DFT results

At the r2SCAN meta-GGA level, Al3 Ru2 in I4/mmm shows an average QTAIM atomic volume of Ru of 25.1 Å³ and an average QTAIM atomic volume of Al of 5.8 Å³.
At the PET-OMat-S (machine-learned potential) level, Co2 Fe3 Mn1 Pt4 in Pmm2 (remark: without LO-TO splitting) shows an ω_max(Γ) of 250 cm^-1.
According to r2SCAN meta-GGA, Ba3 Np1 O9 Zn2 in P-3m1 has a Ba 5p electron count per atom (filled states) of 5.9, an EF-referenced center of mass of the occupied Ba 5p partial DOS of -11.17 eV, a Zn 3d electron count per atom (filled states) of 9.9, an EF-referenced center of mass of the occupied Zn 3d partial DOS of -5.38 eV, a Np 6d electron count per atom (filled states) of 1.9 and an EF-referenced center of mass of the occupied Np 6d partial DOS of -4.24 eV.
According to PBE0, Li on Ga's site next to a vacancy of O in beta-Ga2O3 in C2/m has a transition level ε(+1/+2) measured from the VBM of 1.01 eV, a transition level ε(0/+1) measured from the VBM of 1.35 eV and a transition level ε(-2/0) measured from the VBM of 3.94 eV.
According to r2SCAN meta-GGA, Co3 Ti1 Zr2 in Imma has a magnetization of 0.36 T and a spin polarization at EF of 56 %.
According to r²SCAN+rVV10, Cs3Pb2Br9 in P-3m1 has a Cs 5p electron count per atom (filled states) of 6.0, an EF-referenced center of mass of the occupied Cs 5p partial DOS of -7.55 eV, a Pb 6s electron count per atom (filled states) of 1.7, an EF-referenced center of mass of the occupied Pb 6s partial DOS of -7.62 eV, a Pb 6p electron count per atom (filled states) of 1.7 and a Br 4p electron count per atom (filled states) of 5.4.
According to r2SCAN meta-GGA, Pu(HF2)F2 in Cmcm has a computed energy gap of 0.74 eV.
According to r2SCAN meta-GGA, Ag1 La1 Mg6 in R-3m has a single-crystal elastic constant C11 of 80.6 GPa, a single-crystal elastic constant C12 of 23.9 GPa, a single-crystal elastic constant C13 of 25.6 GPa, a single-crystal elastic constant C33 of 58.5 GPa, a single-crystal elastic constant C44 of 17.2 GPa and a single-crystal elastic constant C14 of -9.5 GPa.
According to r2SCAN meta-GGA, B2 Ca3 O6 in P-1 has an electron mass 10° off the [111] direction of 0.53 m0, an electron mass 16° off the [1−10] direction of 0.83 m0 and an electron mass 16° off the [11−1] direction of 0.84 m0.
At the r²SCAN+rVV10 level, CdAlBiTe in R3m (at 600 K) shows a lattice contribution to the thermal conductivity along a within one grain of size 100 nm of 1.7 W/(m·K), an intragrain lattice thermal conductivity along b for a grain size of 100 nm of 1.7 W/(m·K) and an intragrain lattice thermal conductivity along c for a grain size of 100 nm of 1.3 W/(m·K).
At the G0W0 from r²SCAN level, Ni3 Sc2 in Cmce shows a G0W0 electron lifetime at 2 eV of 4.4 fs, a G0W0 electron inelastic mean free path at 2 eV of 1.1 nm, a G0W0 electron inelastic mean free path at 5 eV of 0.3 nm, a hot-hole lifetime at 2 eV (G0W0) of 4.0 fs and a hole IMFP at 2 eV (G0W0) of 0.6 nm.
According to r2SCAN meta-GGA, CaRhBi in Pnma has a Rh 4d electron count per atom (filled states) of 8.7, an EF-referenced center of mass of the occupied Rh 4d partial DOS of -1.92 eV, a Bi 6s electron count per atom (filled states) of 1.7, an EF-referenced center of mass of the occupied Bi 6s partial DOS of -11.33 eV, a Bi 6p electron count per atom (filled states) of 3.8 and an EF-referenced center of mass of the occupied Bi 6p partial DOS of -3.12 eV.
At the HSE06 hybrid DFT level, Ba1 Cu1 In1 Sn2 in Imm2 (on the lattice of BaPtInSn2) shows a density of states N(E) averaged over approximately EF ± 0.2 eV of 0.261 states/eV per atom.
At the r2SCAN meta-GGA level, Fe3 Hf4 Pd1 in Pmmm shows a DOS at EF of 0.54 per eV per atom.
According to r2SCAN meta-GGA, Al1 Cu4 in I4/m has an average Bader charge of Cu of -0.41 e and an average Bader charge of Al of 1.65 e.
At the r²SCAN+rVV10 level, Ba1 Bi1 Na1 in P-62m shows an average QTAIM atomic volume of Na of 11.5 Å³, an average QTAIM atomic volume of Ba of 32.8 Å³ and an average QTAIM atomic volume of Bi of 65.1 Å³.
At the DFT (PBEsol) level, Fe3 Ni5 in R-3m shows a density of states N(E) averaged over approximately EF ± 0.2 eV of 0.887 states/eV per atom, a spin polarization near the Fermi level of -48.20 % and a max. atomic spin moment ms of 2.486 μ_B.
According to r2SCAN meta-GGA, Na2 Nb2 O7 Yb1 in Imm2 has a V/N of 13.1 A^3/atom.
At the N12 level, I1 O1 Tl3 in Pm-3m (remark: without LO-TO splitting) shows an ω_max(Γ) of 51 cm^-1.
According to r2SCAN meta-GGA, Al2 Ni2 Y1 in P4/nmm has a ρλ figure of merit along the worst transport axis of 22.4 ×10⁻¹⁶ Ω m².
At the r2SCAN meta-GGA level, Ca2 Ga1 Ni9 in Cmmm shows a magnetic moment of 0.27 μB/atom.
At the r2SCAN meta-GGA level, P1 Pd8 Ti2 in Immm shows an unscreened Drude plasma frequency ħω_p of 2.82 eV, a minimum unscreened ħω_p over polarizations of 1.71 eV, a solar-weighted absorptance of an optically thick sample of 43 %, a visible light transmission (VLT) through a 10 nm film of 14 %, a hyperbolic spectral bandwidth Δ(ħω) of 0.00 eV and an avg. Im ε_inter for λ from 800 to 2500 nm of 27.
At the r2SCAN meta-GGA level, P7 V12 in P-6 (remark: metallic, and in good metals electrons carry most of the heat) shows a bulk-to-shear modulus ratio of 1.84, a vl of 7.96 km/s, a transverse sound velocity of 4.47 km/s, an average acoustic velocity of 4.98 km/s, a ΘD of 637 K and a κ_min of 1.7 W/(m·K).
At the PET-OMAD-S (machine-learned potential) level, Ag1 Br2 Cs1 in R-3m shows a lowest zone-center optical phonon frequency (negative if imaginary) of 50.39 cm^-1.